{"compound": "LaRu2GeSi", "space_group": "No. 107", "method": "r2SCAN", "volume [Å³ per atom]": 18}
{"compound": "SrAsH", "space_group": "No. 11", "method": "r2SCAN shifted to the HSE06 gap", "refractive index at 589 nm (at 39° from a)": 2.78, "refractive index at 589 nm (along b)": 2.94, "refractive index at 589 nm (at 32° from c)": 2.97}
{"compound": "BiCu3Mn4O12", "space_group": "No. 204", "method": "HSE06", "sizes of the largest moments within atomic spheres (Mn) [μB]": 2.92, "sizes of the largest moments within atomic spheres (Cu) [μB]": 0.73}
{"compound": "MgRuGa", "space_group": "No. 38", "method": "r2SCAN", "unscreened plasma energy of free electrons [eV]": 4.28, "least unscreened plasma energy over polarisations [eV]": 4.08, "lowest plasmon [eV]": 17.52, "sunlight absorbed by an opaque piece [%]": 49, "daylight through a 10 nm film [%]": 31, "width of hyperbolic range [eV]": 0.00}
{"compound": "NiRhCu6", "space_group": "No. 38", "method": "r2SCAN", "reflectance (450 nm) [%]": 62, "reflectance (550 nm) [%]": 65, "reflectance (633 nm) [%]": 68, "reflectance (650 nm) [%]": 69}
{"compound": "Na4Ga3Ge3O12I sodalite", "method": "r2SCAN + spin-orbit coupling", "r2SCAN gap with the coupling [eV]": 3.27}
{"compound": "CsRbI2", "space_group": "No. 123", "method": "PBEsol", "lowest optical phonon at the zone centre (negative if imaginary) [cm⁻¹]": 41.10, "mean electronic relative permittivity": 3.435, "long-wavelength refractive index (mean over directions)": 1.853, "birefringence (extraordinary less ordinary index)": 0.002}
{"compound": "P-4m2 Si3Ge(112) [diamond structure (110)] on F-43m ScNiBi(110)", "method": "r2SCAN+rVV10 with HSE06 band edges", "valence offset (film less substrate) [eV]": -0.27, "conduction offset (film less substrate) [eV]": 0.35}